First-principles data

MACE-MPA-0 (machine-learned potential) predicts that Ca2GeO6Si in Fm-3m has a K0 of 179 GPa.